First-principles data

At the r2SCAN level, MnSrN$_{3}$ [Cmcm] shows a unit-cell volume (Z = 4) of 272.6 Å³.
At the r2SCAN level, ZnPd$_{7}$ [Fm$\bar{3}$m] shows a unit-cell volume of 470.6 Å³, a number of atoms in the cell of 32 and a volume per atom of 14.71 Å³.
According to PBEsol, boron selenide [Cmc2$_{1}$] has a unit-cell volume of 336.5 Å³, a number of atoms in the cell of 20 and a volume per atom of 16.82 Å³.
According to r2SCAN-L, Ni$_{3}$W [Pm$\bar{3}$n] has a unit-cell volume of 96.00 Å³ and a number of atoms in the cell of 8.
According to PBEsol, In2Sc3N5 [C2/m] has a unit-cell volume of 235.3 Å³ and a number of formula units Z of 2.
According to rev-vdW-DF2, Ga2Se5 [C2/m] has a unit-cell volume (Z = 2) of 348.4 Å³.
At the HISS+SOC level, tungsten phosphide [I4$_{1}$md] shows a unit-cell volume (Z = 4) of 113.0 Å³.
According to HSE06, SnMnIn [P4/nmm] has a unit-cell volume of 140.9 Å³ and a number of atoms in the cell of 6.